r2SCAN+U predicts that orthorhombic manganese ferrite (MnFe₂O₄) in Pmn2₁ has a largest atomic moment of 3.97 μB, a magnetisation of 0.00 T and a lead of parallel spins over the best other order of -269 meV per magnetic atom. In experiments on MnFe2O4 (spinel, Fd-3m), the ordered moment is 4.6 μB (for Mn, 4.2 K, tetrahedral A-site average, about 81% Mn, rest Fe, neutron diffraction) and the saturation magnetisation is 0.5 T (saturation).

PBE gives hexagonal YMn₃Co₃P₄ in P6̄m2 a largest atomic moment of 1.28 μB, a magnetisation of 0.00 T, a size of the spin polarisation at Fermi level of 0.0 % and a lead of parallel spins over the best other order of -9 meV per magnetic atom.

r2SCAN+U gives monoclinic iron orthotitanate (Fe₂TiO₄) in C2/c a largest atomic moment of 3.40 μB, a magnetisation of 0.00 T and a lead of parallel spins over the best other order of -35 meV per magnetic atom. Measurements on Fe2TiO4 (phase not stated) find an ordered moment of 4.2 μB (for Fe, 4.2 K). Measurements on Fe2TiO4 (ulvöspinel, Fd-3m) find a saturation moment per atom of 0.029 μB (in a saturating field, approximate; weak net moment of a nominal antiferromagnet).

r2SCAN+rVV10 gives Rb2ReI6 in I4/m a largest atomic moment of 2.12 μB, a magnetisation of 0.00 T and a lead of parallel spins over the best other order of -16 meV per magnetic atom.

r2SCAN gives hexagonal TiFeGe in P6̄2m a largest atomic moment of 2.29 μB, a magnetisation of 0.00 T, a size of the spin polarisation at Fermi level of 0.0 % and a lead of parallel spins over the best other order of -92 meV per magnetic atom.

r2SCAN gives VCuZn2Ga2 in P4/nmm a largest atomic moment of 0.67 μB, a magnetisation of 0.00 T, a size of the spin polarisation at Fermi level of 0.0 % and a lead of parallel spins over the best other order of -4 meV per magnetic atom.

r2SCAN+U+rVV10 predicts that K2FeCl6 in Fm-3m has a largest atomic moment of 3.77 μB, a magnetisation of 0.21 T, a size of the spin polarisation at Fermi level of 99 % and a lead of parallel spins over the best other order of 13 meV per magnetic atom.

r2SCAN+rVV10 gives La3Mn4As3O4 in P4/mmm a largest atomic moment of 3.91 μB, a magnetisation of 0.00 T and a lead of parallel spins over the best other order of -381 meV per magnetic atom.

r2SCAN+U gives K12Fe24O41 in P-3m1 (remark: the magnetic order is undecided) a largest atomic moment of 3.97 μB.

r2SCAN+rVV10 gives monoclinic CuMnCl₄ in P2₁/c a largest atomic moment of 4.30 μB, a magnetisation of 0.00 T and a lead of parallel spins over the best other order of -57.4 meV per magnetic atom.

r2SCAN+U gives tetragonal Rb₂MnPdF₆ in P4/mmm a largest atomic moment of 4.17 μB, a magnetisation of 0.00 T and a lead of parallel spins over the best other order of -139 meV per magnetic atom.

r2SCAN gives 6H-Ba₃NiRu₂O₉ a largest atomic moment of 1.72 μB, a magnetisation of 0.00 T and a lead of parallel spins over the best other order of -27 meV per magnetic atom.

r2SCAN gives monoclinic LiFe₄S₅ in P2/c a largest atomic moment of 3.15 μB, a magnetisation of 0.00 T and a lead of parallel spins over the best other order of -357 meV per magnetic atom.

r2SCAN+U predicts that rhombohedral ZnNiCo₃O₈ in R3m has a largest atomic moment of 1.03 μB, a magnetisation of 0.09 T and a lead of parallel spins over the best other order of 284 meV per magnetic atom.

HSE06 gives rhombohedral RbPdF₃ in R3̄m a largest atomic moment of 1.50 μB and a magnetisation of 0.26 T.

r2SCAN gives rhombohedral MgRhF₆ in R3̄ (remark: the magnetic order is undecided) a largest atomic moment of 0.58 μB, a magnetisation of 0.12 T and a lead of parallel spins over the best other order of 0.0 meV per magnetic atom.

PBE gives tetragonal Sr₂MgRuO₆ in I4/m a largest atomic moment of 0.98 μB, a magnetisation of 0.19 T, a size of the spin polarisation at Fermi level of 96 % and a lead of parallel spins over the best other order of 8 meV per magnetic atom.

r2SCAN predicts that trigonal BaNi₂PtO₆ in P312 has a largest atomic moment of 1.62 μB, a magnetisation of 0.00 T and a lead of parallel spins over the best other order of -4 meV per magnetic atom.

r2SCAN+U predicts that PbBiFeTiO6 in Imm2 has a largest atomic moment of 3.76 μB, a magnetisation of 0.00 T and a lead of parallel spins over the best other order of -13 meV per magnetic atom.

r2SCAN predicts that orthorhombic Sr₇P₂N₈ in Cmce has a largest atomic moment of 0.21 μB, a magnetisation of 0.00 T, a size of the spin polarisation at Fermi level of 0.0 % and a lead of parallel spins over the best other order of -18 meV per magnetic atom.

r2SCAN+U gives monoclinic Rb₅Fe₄O₉ in C2 a largest atomic moment of 3.67 μB, a magnetisation of 0.00 T, a size of the spin polarisation at Fermi level of 0.0 % and a lead of parallel spins over the best other order of -199 meV per magnetic atom.

r2SCAN gives rhombohedral Li₄YbAs₂ in R3̄m (remark: the magnetic order is undecided) a largest atomic moment of 0.08 μB, a magnetisation of 0.01 T, a size of the spin polarisation at Fermi level of 77 % and a lead of parallel spins over the best other order of 1 meV per magnetic atom.

r2SCAN gives Fe4Ga in R-3m a largest atomic moment of 2.66 μB, a magnetisation of 1.94 T, a size of the spin polarisation at Fermi level of 34 % and a lead of parallel spins over the best other order of 119.6 meV per magnetic atom.

r2SCAN predicts that hexagonal La₃TlGe in P6₃/mmc has a largest atomic moment of 0.06 μB, a magnetisation of 0.00 T and a size of the spin polarisation at Fermi level of 0.0 %.

r2SCAN+U+rVV10 gives orthorhombic Fe₃O₂Br₅ in Cmcm a largest atomic moment of 3.49 μB, a magnetisation of 0.00 T and a lead of parallel spins over the best other order of -274.3 meV per magnetic atom.

r2SCAN predicts that rhombohedral CeFe₃Pd₁₂ in R3̄m has a largest atomic moment of 3.66 μB, a magnetisation of 0.63 T, a size of the spin polarisation at Fermi level of 30 % and a lead of parallel spins over the best other order of 24 meV per magnetic atom.

r2SCAN predicts that MnCrO3 in Pbcn has a largest atomic moment of 3.14 μB, a magnetisation of 0.00 T and a lead of parallel spins over the best other order of -47.9 meV per magnetic atom.

r2SCAN predicts that orthorhombic YMnIn in Imma has a largest atomic moment of 4.07 μB, a magnetisation of 0.00 T, a size of the spin polarisation at Fermi level of 0.0 % and a lead of parallel spins over the best other order of -56 meV per magnetic atom.

r2SCAN predicts that trigonal EuMg₂N₂ in P3̄m1 has a largest atomic moment of 6.70 μB, a magnetisation of 1.18 T, a size of the spin polarisation at Fermi level of 100 % and a lead of parallel spins over the best other order of 0.0 meV per magnetic atom.

r2SCAN gives orthorhombic La₃CoN in Pnma a largest atomic moment of 0.99 μB, a magnetisation of 0.00 T, a size of the spin polarisation at Fermi level of 0.0 % and a lead of parallel spins over the best other order of -22.8 meV per magnetic atom.

r2SCAN predicts that Nd2Cr9O10 in P-42m (remark: 4f moments left out; the magnetic order is undecided) has a largest atomic moment of 2.87 μB, a magnetisation of 0.18 T and a lead of parallel spins over the best other order of -405 meV per magnetic atom.

r2SCAN+U predicts that tetragonal BaSmCuFeO₅ in P4mm (remark: 4f moments left out) has a largest atomic moment of 3.70 μB, a magnetisation of 0.00 T and a lead of parallel spins over the best other order of -120 meV per magnetic atom.